Calculated properties

Q: What does HSE06 give for BaRbF3 (R3c)?
A: The lowest ω_opt(Γ) (< 0 if imaginary) is 70.91 1/cm.

Q: What does PBEsol give for ordered Ba0.5Ca0.5SO4 (R-3)?
A: The lowest ω_opt(Γ) (< 0 if imaginary) is 83.22 1/cm, the average ε_∞ is 2.799, the static refractive index n(0) averaged over directions is 1.673 and the n_e − n_o is -0.026.

Q: What does PET-MAD-S 1.6+D3(BJ) (machine-learned potential) give for HgCuAgGeSe4 (I-4) (+1% (100) biaxial strain)?
A: The lowest ω_opt(Γ) (< 0 if imaginary) is 18.97 1/cm.

Q: What does PBEsol give for AlB2N3 (Imm2) (under 2 GPa)?
A: The lowest ω_opt(Γ) (< 0 if imaginary) is 349.2 1/cm, the average lattice thermal conductivity at 300 K is 162.7 W/(m·K) and the mean phonon thermal conductivity κ_ph at 300 K, excluding phonon-isotope scattering is 172.7 W/(m·K).